Computed values

[r²SCAN] Nb₈Sn [I4/mmm]: modulus of rigidity = 32.3 GPa, Young's modulus = 90.9 GPa, lateral contraction ratio ν = 0.41, mass density = 8.61 g/cc, bulk modulus −V(∂P/∂V) = 167 GPa, universal anisotropic index = 1.1
[r²SCAN+rVV10] LiBaAs [P6̄m2]: modulus of rigidity = 25.8 GPa, Young's modulus = 63.3 GPa, lateral contraction ratio ν = 0.22, mass density = 4.53 g/cc, bulk modulus −V(∂P/∂V) = 38.2 GPa, universal anisotropic index = 0.34
[r²SCAN] CaNi₂GeSi [I4mm]: modulus of rigidity = 54.4 GPa, Young's modulus = 139 GPa, lateral contraction ratio ν = 0.28, mass density = 5.45 g/cc, bulk modulus −V(∂P/∂V) = 104 GPa, universal anisotropic index = 0.29
[r²SCAN] Sr₂ZrTiO₆ [Fm3̄m]: modulus of rigidity = 105 GPa, Young's modulus = 262 GPa, lateral contraction ratio ν = 0.25, mass density = 5.23 g/cc, bulk modulus −V(∂P/∂V) = 178 GPa, universal anisotropic index = 0.11
[r²SCAN] BaNiN [Pnma]: modulus of rigidity = 26.6 GPa, Young's modulus = 69.8 GPa, lateral contraction ratio ν = 0.31, mass density = 5.86 g/cc, bulk modulus −V(∂P/∂V) = 62.0 GPa, universal anisotropic index = 0.15
[r²SCAN] ScPdAuAl [F-43m]: modulus of rigidity = 24.1 GPa, Young's modulus = 68.2 GPa, lateral contraction ratio ν = 0.42, mass density = 9.31 g/cc, bulk modulus −V(∂P/∂V) = 135 GPa, universal anisotropic index = 0.25
[r²SCAN] WIr₃Ga₂ [P4/mmm]: modulus of rigidity = 116 GPa, Young's modulus = 305 GPa, lateral contraction ratio ν = 0.31, mass density = 17.6 g/cc, bulk modulus −V(∂P/∂V) = 272 GPa, universal anisotropic index = 0.54
[r²SCAN] MgAs₂ [Pna2₁]: modulus of rigidity = 20 GPa, Young's modulus = 52 GPa
[r²SCAN] Dy4MgRh [F-43m]: modulus of rigidity = 24.9 GPa, Young's modulus = 65.1 GPa, lateral contraction ratio ν = 0.31, mass density = 8.10 g/cc, bulk modulus −V(∂P/∂V) = 56.7 GPa, universal anisotropic index = 0.00
[r²SCAN] La₂PtGa [P2₁/m]: modulus of rigidity = 16.0 GPa, Young's modulus = 44.3 GPa, lateral contraction ratio ν = 0.39, mass density = 8.40 g/cc, bulk modulus −V(∂P/∂V) = 62.6 GPa, universal anisotropic index = 1.2
[r²SCAN+U] Li5V(PO4)2F2 [P21/c]: modulus of rigidity = 46.7 GPa, Young's modulus = 118 GPa, lateral contraction ratio ν = 0.27, mass density = 2.94 g/cc, bulk modulus −V(∂P/∂V) = 83.8 GPa, universal anisotropic index = 0.32
[r²SCAN] Cu₂GeSe₂S [Cmc2₁]: modulus of rigidity = 31.8 GPa, Young's modulus = 83.0 GPa, lateral contraction ratio ν = 0.31, mass density = 5.29 g/cc, bulk modulus −V(∂P/∂V) = 71.0 GPa, universal anisotropic index = 0.34
[r²SCAN] YAl₃O₆ [C2/c]: modulus of rigidity = 90.0 GPa, Young's modulus = 230 GPa, lateral contraction ratio ν = 0.28, mass density = 4.14 g/cc, bulk modulus −V(∂P/∂V) = 170 GPa, universal anisotropic index = 0.28
[r²SCAN+rVV10] La₅GeS₄ [I4/m]: modulus of rigidity = 44.0 GPa, Young's modulus = 112 GPa, lateral contraction ratio ν = 0.27, mass density = 5.64 g/cc, bulk modulus −V(∂P/∂V) = 79.6 GPa, universal anisotropic index = 1.6
[r²SCAN+rVV10] Ba₃ZnO₄ [Pnma]: modulus of rigidity = 21 GPa, Young's modulus = 57 GPa
[r²SCAN+rVV10] Ba₃Sn₂Sb₂ [C2/m]: modulus of rigidity = 18.7 GPa, Young's modulus = 47.6 GPa, lateral contraction ratio ν = 0.27, mass density = 5.61 g/cc, bulk modulus −V(∂P/∂V) = 33.8 GPa, universal anisotropic index = 2.2
[r²SCAN+rVV10] RbSbF₆ [R3̄]: modulus of rigidity = 13 GPa, Young's modulus = 32 GPa
[r²SCAN] Ce₂Ga₃Sn₃ [Pmmm]: modulus of rigidity = 37 GPa, Young's modulus = 92 GPa
[r²SCAN] Li2Cu3 [P-1]: modulus of rigidity = 28 GPa, Young's modulus = 74 GPa
[r²SCAN] Na₄OBr₂ [I4/mmm]: modulus of rigidity = 17.0 GPa, Young's modulus = 42.6 GPa, lateral contraction ratio ν = 0.25, mass density = 2.98 g/cc, bulk modulus −V(∂P/∂V) = 28.4 GPa, universal anisotropic index = 0.27
[r²SCAN] Sr₃Au₈In₃ [C2/m]: modulus of rigidity = 19.9 GPa, Young's modulus = 54.4 GPa, lateral contraction ratio ν = 0.37, mass density = 10.9 g/cc, bulk modulus −V(∂P/∂V) = 66.9 GPa, universal anisotropic index = 0.47
[r²SCAN] SrSn₃ [R3̄m]: modulus of rigidity = 14 GPa, Young's modulus = 36 GPa
[r²SCAN+rVV10] La₂SbSe [R3̄m]: modulus of rigidity = 36.0 GPa, Young's modulus = 91.3 GPa, lateral contraction ratio ν = 0.27, mass density = 6.33 g/cc, bulk modulus −V(∂P/∂V) = 65.2 GPa, universal anisotropic index = 1.9
[r²SCAN] Ni₅GaAs [P4/mmm]: modulus of rigidity = 85.1 GPa, Young's modulus = 222 GPa, lateral contraction ratio ν = 0.31, mass density = 8.73 g/cc, bulk modulus −V(∂P/∂V) = 190 GPa, universal anisotropic index = 0.41